DFT (r2SCAN) predicts that CsInSiS4 (space group I222, no. 23) has a theoretical density of 2.94 g/cc, an energy relative to competing phases of 21 meV atom⁻¹ and an atomisation energy per atom of 3.84 eV atom⁻¹. DFT (r2SCAN) gives CaIrGe (space group Pnma, no. 62) a theoretical density of 8.99 g/cc, an atomisation energy per atom of 5.09 eV atom⁻¹ and a DOS at EF of 0.47 per eV per atom. DFT (r2SCAN) gives Zr3TiPb2N2 (space group P3m1, no. 156) a theoretical density of 9.18 g/cc, an atomisation energy per atom of 5.70 eV atom⁻¹ and a DOS at EF of 0.47 per eV per atom. r2SCAN+D4 gives GaI3 (space group P21/c) a theoretical density of 4.48 g/cc and an energy relative to competing phases of -119 meV atom⁻¹. Experimentally, it has a density of 4.5 g/cm³ (monoclinic, 298 K).